DFT results

Within PBEsol, HfSnTe4 [P3m1] (2 + 2 superlattice) is found to have a mass density of 7.406 g/cc, a mean nearest-neighbour (NN) spacing of 2.903 Å, a unit-cell parameter a of 3.987 Å, a lattice parameter c of 26.31 Å, a mean interatomic distance between tin and its 6 nearest neighbouring atoms of 2.931 Å and a mean interatomic distance between hafnium and its 6 nearest neighbouring atoms of 2.880 Å.
Within r²SCAN, RbTa₈B₂Te₈ [P4/m] is found to have a mass density of 8.49 g/cc, a decomposition energy ΔEd (compound minus competing phases) of 10 meV atom⁻¹, an atomisation energy per atom of 5.60 eV per atom and a density of states at the Fermi level of 0.42 per eV per atom.
Within r²SCAN, LaEuAlO₄ [I4mm] is found to have a mass density of 7.22 g/cc, a decomposition energy ΔEd (compound minus competing phases) of 7 meV atom⁻¹ and an atomisation energy per atom of 6.45 eV per atom.
Na₂NiTiO₄ [Pbcm] was studied in r²SCAN+U, where its mass density equals 4.28 g/cc and its decomposition energy ΔEd (compound minus competing phases) equals 13 meV atom⁻¹. When Na2NiTiO4 (NaFeO2 type, R-3m) is measured, the density is 4.29 g/cm³ (X-ray density).
Within r²SCAN+rVV10, V₃As₂Se₃ [C2/m] is found to have a mass density of 6.39 g/cc, a decomposition energy ΔEd (compound minus competing phases) of 103 meV atom⁻¹, an atomisation energy per atom of 4.35 eV per atom and a density of states at the Fermi level of 0.16 per eV per atom.
SnIr₂O₆ [Pmn2₁] was studied in r²SCAN+rVV10, where its mass density equals 10.04 g/cc, its decomposition energy ΔEd (compound minus competing phases) equals 17 meV atom⁻¹, its atomisation energy per atom equals 5.26 eV per atom and its density of states at the Fermi level equals 0.31 per eV per atom.
amorphous Fe71Co15B14 was studied in r²SCAN (remark: a learned potential made the glass), where its ρ equals 7.598 g/cc, its average coordination number Z equals 12.3, its mean bond length ⟨d⟩ equals 2.495 Å and its formation energy equals 0.0489 eV per atom.
UAu₄Ge₂ [Cmmm] was studied in r²SCAN, where its mass density equals 14.29 g/cc, its decomposition energy ΔEd (compound minus competing phases) equals 50 meV atom⁻¹, its atomisation energy per atom equals 4.06 eV per atom and its density of states at the Fermi level equals 0.33 per eV per atom.